Simulation summary

Task: estimate the SevenNet-0 (machine-learned potential) result for Hf2Mn3Ir [R-3m] (-1% biaxial strain in the (11-20) plane) (remark: not the ground state; doubtful: it relaxed to a cell whose proportions differ from the given one's by over 8%).
Answer: energy relative to the unstrained cell 1.993 meV/atom and mean in-plane stress, positive in tension -2.172 GPa

Q: What does r2SCAN give for stannite Cu<sub>2</sub>CdGeTe<sub>4</sub> (shear strain of +3% between the [110] and [001] directions)?
A: The energy relative to the unstrained cell is 2.429 meV/atom and the shear stress is 0.906 GPa.

Task: estimate the SevenNet-l3i5 (machine-learned potential) result for MnAl [Pm-3m, No. 221] (-0.5% equibiaxial strain in (110)).
Answer: energy relative to the unstrained cell 0.457 meV/atom and mean in-plane stress, positive in tension -1.165 GPa

Task: estimate the PET-MAD-S 1.6 (machine-learned potential) result for Zn<sub>2</sub>GaAl<sub>3</sub>O<sub>8</sub> [R-3m, No. 166] (+2.4% equibiaxial strain in (0001)).
Answer: energy relative to the unstrained cell 13.48 meV/atom and mean in-plane stress, positive in tension 9.040 GPa